DFT results

Task: estimate the r2SCAN meta-GGA result for PtMo$_4$Ta$_5$ (P4/mmm).
Answer: plasma energy 4.65 eV, root-mean-square Fermi velocity 5.04 ×10⁵ m/s, resistivity–mean free path product (ρλ) 12.5 ×10⁻¹⁶ Ω m², lowest plasma frequency ω$_p$ 4.06 eV, largest principal plasma frequency 4.92 eV and best-axis ρλ 10.8 ×10⁻¹⁶ Ω m²

Task: estimate the r2SCAN+rVV10 result for UNa$_2$O$_4$ (P2/m).
Answer: compression modulus 37 GPa

Q: What does DFT (PBEsol) give for Al$_3$Ga$_5$N$_8$ (R3m)?
A: The mean atomic volume is 11.0 Å³/atom.

Q: What does r2SCAN meta-GGA give for Au/Si (001)?
A: The energy per unit interface area is 0.43 J/m2.

Q: What does r2SCAN meta-GGA give for Ruddlesden–Popper Ru$_3$Sr$_4$O$_{10}$ (Cmce)?
A: The unscreened free-electron (Drude) plasma energy is 2.16 eV, the smallest eigenvalue of the unscreened plasma frequency tensor is 0.30 eV, the energy of the lowest-lying plasmon is 1.28 eV, the width of the transparent region above the plasmon frequency is 0.22 eV, the solar absorptance of an opaque sample is 68 % and the daylight transmittance of a 10 nm film is 80 %.

Q: What does r2SCAN meta-GGA give for Ba4Sr4Mg (I4/m)?
A: The quadrupole asymmetry parameter for barium is 0.38 and the quadrupole asymmetry parameter for strontium is 0.33.

Task: estimate the HSE06 hybrid DFT result for Si incorporated on the Y sublattice next to an O self-interstitial (Si$_{\mathrm{Y}}$–O$_{\mathrm{i}}$) in bixbyite Y$_2$O$_3$.
Answer: metastable (1+/2+) CTL above the VBM 0.71 eV, metastable (1+/2+) CTL below the CBM 4.95 eV, metastable (2−/1−) CTL above the VBM 5.55 eV, metastable (2−/1−) CTL below the CBM 0.11 eV, metastable (3−/2−) CTL above the VBM 4.99 eV and metastable (3−/2−) CTL below the CBM 0.67 eV

Q: What does r2SCAN+rVV10 shifted to the HSE06 gap give for Sn$_2$CaCs$_3$Br$_9$ (P$\bar{3}$m1)?
A: The calculated absorption threshold measured from the band-gap energy is 0.09 eV, the direct absorption edge (α = 10 μm⁻¹) is 3.06 eV, the 589 nm absorption coefficient due to k-conserving transitions is 0.00 per μm and the limiting efficiency of a 0.5-micrometre-thick solar cell based on the direct absorption spectrum is 8.3 %.

Task: estimate the HSE06 hybrid DFT result for Al$_3$PtTi$_2$ (P3m1).
Answer: mean atomic volume 16.2 Å³/atom

Task: estimate the r2SCAN+rVV10 result for CrSbTe$_3$ (Pnma).
Answer: occupation n_3d per Cr atom 4.8, occupied Cr 3d band center relative to the valence band maximum -2.09 eV, occupation n_5s per Sb atom 1.9, occupied Sb 5s band center relative to the valence band maximum -9.14 eV, occupation n_5p per Sb atom 2.8 and occupation n_5s per Te atom 1.8

Q: What does r2SCANh give for pseudowollastonite-type BaGeO$_3$ (C2/c)?
A: The low-frequency dielectric constant is 8.1.

Task: estimate the r2SCAN meta-GGA result for LaIrCd (Cmcm).
Answer: interband contribution to ε$_2$ at 3 eV 16 and interband contribution to ε$_2$ at 5 eV 6.3

Task: estimate the r2SCAN meta-GGA result for LaTeF (P$\bar{6}$m2).
Answer: n (E ⊥ c) 2.611 and refractive index for polarisation parallel to the c-axis 2.746

Q: What does HSE06+SOC give for antiperovskite TlSc$_3$C?
A: The equilibrium electron-hole pair density of the undoped crystal at 300 K is 4e+19 cm⁻³, the equilibrium electron-hole pair density of the undoped crystal at 600 K is 8.5e+19 cm⁻³ and the equilibrium electron-hole pair density of the undoped crystal at 900 K is 1.6e+20 cm⁻³.

Q: What does HSE06 hybrid DFT give for TiCe$_2$K$_3$Se$_6$ (C2/m)?
A: The calculated E$_g$ is 2.14 eV.

Task: estimate the r2SCAN meta-GGA result for Ti$_5$Sn$_3$/ZnS (001).
Answer: energy per unit interface area -0.18 J/m2

Task: estimate the PBEsol+DMFT at 600 K with a fixed double counting, paramagnetic result for HgMn$_2$Ti$_3$ (P4/mmm).
Answer: DMFT-calculated electronic gap of the paramagnet 0.0 eV, DMFT mass enhancement 1.48, linear specific-heat coefficient γ (DMFT, per f.u.) 28.3 mJ/(mol K²), maximum root-mean-square z component of the instantaneous local moment in DMFT 2.11 μ_B and long-time local moment from DMFT 0.67 μ_B

Q: What does r2SCAN+SOC give for ZnIn4P4S (R3m) (remark: The undoped crystal's own electrons and holes change the coefficient by 10 μV/K or more up to 10¹⁸ per cm³ at 900 K, and the second set's often at heavier doping and lower temperature too. Those values hang on the gap, and on giving electrons and holes the same relaxation time. r2SCAN usually makes a gap too narrow. HSE06 gives these bands a gap of 1.36 eV)?
A: The intrinsic S at T = 600 K (DOS scattering model) is -821 μV K⁻¹ and the intrinsic S at T = 900 K (DOS scattering model) is -546 μV K⁻¹.

Q: What does r2SCAN+SOC give for hole transport in Pt$_2$Bi$_2$O$_7$ (Fd$\bar{3}$m) (remark: The undoped crystal's own electrons and holes change the coefficient by 10 μV/K or more up to 10¹⁸ per cm³ at 600 K and up to 10¹⁹ at 900 K, and the second set's often at heavier doping and lower temperature too. Those values hang on the gap, and on giving electrons and holes the same relaxation time. r2SCAN usually makes a gap too narrow. HSE06 gives these bands a gap of 1.83 eV)?
A: The S at carrier concentration 1e+18 cm⁻³ and T = 300 K is 522 μV K⁻¹, the S at carrier concentration 1e+19 cm⁻³ and T = 300 K is 326 μV K⁻¹, the S at carrier concentration 1e+20 cm⁻³ and T = 300 K is 148 μV K⁻¹ and the S at carrier concentration 1e+21 cm⁻³ and T = 300 K is 40 μV K⁻¹.

Task: estimate the r2SCAN meta-GGA result for Ir$_2$Sr (Fd$\bar{3}$m).
Answer: mean atomic volume 19.0 Å³/atom

Q: What does r2SCAN meta-GGA give for Rh$_3$Ba$_2$Ge (R$\bar{3}$m)?
A: The occupation n_5p per Ba atom is 5.9, the occupied Ba 5p band center relative to the Fermi level is -13.21 eV, the occupation n_4d per Rh atom is 8.6, the occupied Rh 4d band center relative to the Fermi level is -1.86 eV, the occupation n_4s per Ge atom is 1.5 and the occupied Ge 4s band center relative to the Fermi level is -8.81 eV.

Task: estimate the r2SCAN meta-GGA result for MoLa$_3$N$_5$ (I4/mcm).
Answer: electron DOS effective mass 2.0 m₀, N$_C$ (300 K) 7.1e+19 cm⁻³, energy separation between the two lowest conduction bands 0.42 eV, m$_h$* 0.95 m₀, DOS effective mass m*$_{DOS}$ (holes) 3.5 m₀ and effective density of states in the valence band at 300 K 1.7e+20 cm⁻³

Q: What does r2SCAN meta-GGA give for BaMgPtAg (R3m)?
A: The g(E$_F$) is 0.31 per eV per atom.

Task: estimate the r2SCAN meta-GGA result for Pt$_4$Pd$_3$Sb (I4/mmm).
Answer: width of the hyperbolic region 0.00 eV and average imaginary part of the interband relative permittivity (800–2500 nm) 70